{"compound": "V3Rh5", "space_group": "Cmmm", "method": "DFT (r2SCAN)", "net spin moment [μB per atom]": 0.00}
{"compound": "PbCdSnTe3", "space_group": "P3m1", "system": "+3.6% biaxial (0001) strain at constant perpendicular cell length", "method": "DFT (r2SCAN)", "strain energy [meV atom⁻¹]": 20.39, "average in-plane stress (tensile positive) [GPa]": 2.531}
{"compound": "In3Ga2As3Sb2", "space_group": "Imm2", "system": "(010) face, slab thickness = 6.5 Å", "method": "DFT (r2SCAN)", "conduction band minimum below the vacuum level [eV]": 4.58}
{"compound": "Sr3WO6", "space_group": "R-3", "system": "interstitial O", "method": "r2SCAN with HSE06 band edges", "zero-phonon line (ZPL) for hole capture at q = -2 [eV]": 2.54, "structural relaxation energy after a defect of charge -2 captures a hole [eV]": 1.02, "average phonon energy ⟨ħω⟩ for hole trapping at a defect of charge -2 [meV]": 42, "lower-bound Huang-Rhys factor for capture of a hole by the defect with charge -2": 24.4, "classical nonradiative hole-trapping barrier (defect charge -2 before capture) [eV]": 0.56, "photoluminescence peak energy for radiative recombination of a valence-band hole with the defect in charge state -2 [eV]": 1.52}
{"compound": "C10H8CdClN3O2", "space_group": "P-1", "method": "hybrid DFT (HSE06)", "calculated minimum direct energy gap [eV]": 3.98, "calculated energy gap including spin-orbit interaction [eV]": 3.80}
{"compound": "RbIn2NpI6", "space_group": "R3", "method": "r2SCAN+U", "opposite-spin valence band edge below the VBM [eV]": 0.09, "fully spin-polarised energy range at the bottom of the conduction band [eV]": 0.74}
{"compound": "C6H5BrN2", "space_group": "P-1", "system": "at a pressure of 4 GPa", "method": "HISS+SOC", "calculated band gap Eg [eV]": 3.10}
{"compound": "wurtzite GaAs", "space_group": "P6_3mc", "method": "DFT (r2SCAN)", "As NQCC (absolute value) [MHz]": 7.66, "As NQR frequency ν_NQR (highest line) [MHz]": 3.83}
{"compound": "Hf2TiCo2Si3", "space_group": "Cmcm", "method": "DFT (r2SCAN)", "EFG tensor eigenvalue Vzz for Hf [×10²¹ V/m²]": 9.30, "ηQ(Hf)": 0.17, "Hf NQCC (absolute value) [MHz]": 758, "Hf NQR frequency ν_NQR (highest line) [MHz]": 162, "EFG tensor eigenvalue Vzz for Ti [×10²¹ V/m²]": 2.62, "ηQ(Ti)": 0.91}
{"compound": "La4Ag3", "space_group": "I4/mmm", "method": "DFT (r2SCAN)", "imaginary part of the interband dielectric function at 0.5 eV": 48, "imaginary part of the interband dielectric function at 0.75 eV": 41, "imaginary part of the interband dielectric function at 1 eV": 32, "imaginary part of the interband dielectric function at 1.25 eV": 32, "imaginary part of the interband dielectric function at 1.5 eV": 26, "imaginary part of the interband dielectric function at 2 eV": 18}
{"compound": "BaTaS3", "space_group": "Pm-3m", "method": "DFT (r2SCAN)", "imaginary part of the interband dielectric function at 0.5 eV": 2.4, "imaginary part of the interband dielectric function at 0.75 eV": 0.63, "imaginary part of the interband dielectric function at 1 eV": 0.26, "imaginary part of the interband dielectric function at 1.25 eV": 0.15, "imaginary part of the interband dielectric function at 1.5 eV": 0.17, "imaginary part of the interband dielectric function at 2 eV": 1.3}
{"compound": "TiSb12O20", "space_group": "I23", "method": "r2SCAN, averaged at 300 K, over all directions", "avg. mh* [m₀]": 1.68}
{"compound": "Sr4HfZr3O12", "space_group": "P-1", "system": "at 300 K", "method": "DFT (r2SCAN)", "phonon frequency below which 50% of the heat is carried [cm⁻¹]": 65, "phonon frequency below which 90% of the heat is carried [cm⁻¹]": 278}
{"compound": "La8Sn3Bi3", "space_group": "C2", "method": "r2SCAN+rVV10", "magnetization [T]": 0.061, "electron spin polarisation at εF [%]": 36}
{"compound": "CaTi2O4-type MgAl2O4", "system": "tungsten at the magnesium position (WMg), on 1 of 6 sublattice sites", "method": "hybrid DFT (HSE06)", "a [Å]": 2.795, "b [Å]": 9.194, "lattice parameter c [Å]": 9.408, "mean dopant-site bond length (CN = 6) [Å]": 2.192, "ΔV_atom/V_atom [%]": 1.751}
{"compound": "InPb3Bi", "space_group": "Cm", "system": "(10-1) surface", "method": "r2SCAN+rVV10", "surface energy per unit area [J/m^2]": 0.48}